At the PBEsol+DMFT level, paramontroseite VO2 (space group Pnma) shows a coefficient of the T-linear term in the electronic heat capacity of 27.246 mJ/(mol K²).
According to PBEsol+DMFT, rhombohedral FeHf2Mn3 (space group R-3m) has a coefficient of the T-linear term in the electronic heat capacity of 46.080 mJ/(mol K²).
According to PBEsol+DMFT, orthorhombic B2HfNb (space group Amm2) has a coefficient of the T-linear term in the electronic heat capacity of 3.420 mJ/(mol K²).
According to PBEsol+DMFT, trigonal NiSb4Te7 (space group P-3m1) (at a pressure of 6 GPa) has a coefficient of the T-linear term in the electronic heat capacity of 17.46 mJ/(mol K²).
At the PBEsol+DMFT level, Z-phase CrNNb (under uniaxial strain of -1% in the [001] direction) shows a coefficient of the T-linear term in the electronic heat capacity of 3.111 mJ/(mol K²).
At the PBEsol+DMFT level, orthorhombic Co2NiRh (space group Pmm2) (+0.75% (001) biaxial strain) shows a coefficient of the T-linear term in the electronic heat capacity of 60.72 mJ/(mol K²).
At the PBEsol+DMFT level, Ti3TlN (space group Pm-3m) shows a coefficient of the T-linear term in the electronic heat capacity of 11.490 mJ/(mol K²).
According to PBEsol+DMFT, rhombohedral CGaNb2 (space group R-3m) has a coefficient of the T-linear term in the electronic heat capacity of 4.684 mJ/(mol K²).
At the PBEsol+DMFT level, orthorhombic InNiSn (space group Ima2) (using the AgInSn cell parameters) shows a coefficient of the T-linear term in the electronic heat capacity of 6.843 mJ/(mol K²).
At the PBEsol+DMFT level, MoPtAl2 (space group P4/mmm) (-3% biaxial strain in the (001) plane) shows a coefficient of the T-linear term in the electronic heat capacity of 10.176 mJ/(mol K²).
At the PBEsol+DMFT level, orthorhombic AlB4Cr2V (space group Pmmm) shows a coefficient of the T-linear term in the electronic heat capacity of 9.384 mJ/(mol K²).
According to PBEsol+DMFT, Fe2Co3 (space group P3m1) (-2% uniaxial strain along [0001]) has a coefficient of the T-linear term in the electronic heat capacity of 57.45 mJ/(mol K²).
At the PBEsol+DMFT level, tetragonal NiTa5 (space group P4/mmm) shows a coefficient of the T-linear term in the electronic heat capacity of 19.086 mJ/(mol K²).
According to PBEsol+DMFT, Ru2RhNi2Ga5 (space group R-3m) (+1% uniaxial strain along [0001]) has a coefficient of the T-linear term in the electronic heat capacity of 10.25 mJ/(mol K²).
According to PBEsol+DMFT, tetragonal AlPd2Pt (space group P4/mmm) has a coefficient of the T-linear term in the electronic heat capacity of 6.188 mJ/(mol K²).
According to PBEsol+DMFT, A15 InNb3 (at a pressure of 6 GPa) has a coefficient of the T-linear term in the electronic heat capacity of 20.412 mJ/(mol K²).
At the PBEsol+DMFT level, cubic CoCu4In (space group F-43m) (+1.6% biaxial strain parallel to (001), zero out-of-plane strain) (remark: doubtful: the result may have an error that comes from the set-up or the analysis) shows a coefficient of the T-linear term in the electronic heat capacity of 43.302 mJ/(mol K²).
According to PBEsol+DMFT, monoclinic Ag3CuPt6Ti2 (space group Cm) has a coefficient of the T-linear term in the electronic heat capacity of 13.73 mJ/(mol K²).
According to PBEsol+DMFT, D022 Al3Nb (under uniaxial strain of -0.5% in the [100] direction) has a coefficient of the T-linear term in the electronic heat capacity of 1.628 mJ/(mol K²).
According to PBEsol+DMFT, orthorhombic GaSiTi (space group Cmcm) has a coefficient of the T-linear term in the electronic heat capacity of 4.191 mJ/(mol K²).
According to PBEsol+DMFT, BaV2PbO6 (space group P4/mmm) has a coefficient of the T-linear term in the electronic heat capacity of 17.63 mJ/(mol K²).
At the PBEsol+DMFT level, the (10-10) surface of hexagonal Co3GeY2 (space group P63/mmc) (film thickness 9.0 Å) shows a coefficient of the T-linear term in the electronic heat capacity of 41.382 mJ/(mol K²).
According to PBEsol+DMFT, cubic CoGaS8W4 (space group F-43m) (using the Cr4CoGaS8 cell parameters) has a coefficient of the T-linear term in the electronic heat capacity of 33.28 mJ/(mol K²).
According to PBEsol+DMFT, monoclinic CoNi5Pd2 (space group C2/m) has a coefficient of the T-linear term in the electronic heat capacity of 200.40 mJ/(mol K²).
At the PBEsol+DMFT level, ZnHfPtPd (space group F-43m) shows a coefficient of the T-linear term in the electronic heat capacity of 4.840 mJ/(mol K²).
At the PBEsol+DMFT level, tetragonal Ge2Mn (space group I4/mcm) shows a coefficient of the T-linear term in the electronic heat capacity of 29.802 mJ/(mol K²).
At the PBEsol+DMFT level, the (100) surface of Co4Pt3 (space group I4/mmm) (4.0 Å film) shows a coefficient of the T-linear term in the electronic heat capacity of 249.27 mJ/(mol K²).
According to PBEsol+DMFT, Ti2Au (space group I4/mmm) has a coefficient of the T-linear term in the electronic heat capacity of 3.312 mJ/(mol K²).
According to PBEsol+DMFT, tetragonal Co2CrS4 (space group P-42m) has a coefficient of the T-linear term in the electronic heat capacity of 39.361 mJ/(mol K²).
According to PBEsol+DMFT, trigonal Al2Fe9Pt (space group P-3m1) has a coefficient of the T-linear term in the electronic heat capacity of 228.5 mJ/(mol K²).
At the PBEsol+DMFT level, orthorhombic Co3Cu2Ni (space group Amm2) shows a coefficient of the T-linear term in the electronic heat capacity of 146.40 mJ/(mol K²).
According to PBEsol+DMFT, tetragonal CoPt2Sc3 (space group P4/mmm) has a coefficient of the T-linear term in the electronic heat capacity of 11.988 mJ/(mol K²).